First-principles data

formula	space group	system	theory	remark	result
Ba3CaIrO6	R-3c	-	r2SCAN meta-GGA	-	nearest neighbours (Ir–O) 2.06 Å; nearest neighbours (Ca–O) 2.35 Å; nearest neighbours (Ba–O) 2.69 Å
PbCl2-type BaF₂	-	p-type conduction	r2SCAN + spin-orbit coupling	The holes are so heavy that they may hop rather than move in bands, which the calculation assumes	highest power factor over relaxation time (300 K) 13 ×10¹⁰ W/(m K² s); highest power factor over relaxation time (600 K) 16 ×10¹⁰ W/(m K² s); highest power factor over relaxation time (900 K) 16 ×10¹⁰ W/(m K² s)
ZrTiRu	P4/nmm	-	r2SCAN meta-GGA	-	states at the Fermi level 0.95 per eV per atom
NbS₃	P2₁/m	-	r2SCAN+rVV10	-	states at the Fermi level 0.29 per eV per atom
GaHfCu₂	P6₃/mmc	-	r2SCAN meta-GGA	-	bulk modulus 148 GPa
Sr2CaSnSe4	P2/m	at 300 K	r2SCAN+rVV10	-	median free path (heat carriers) 14 nm; median speed (heat carriers) 1.9 km/s; median lifetime (heat carriers) 6.7 ps
SnAu₃Mg₅	P6₃/mcm	-	r2SCAN meta-GGA	-	states at Fermi level with spin-orbit coupling 0.28 per eV per atom
HgCdO2	R-3m	Cl on O's site, in equilibrium with the phases into which the crystal would decompose	r2SCAN with HSE06 band edges	-	formation energy with Fermi level at valence band top (charge -1) 4.00 eV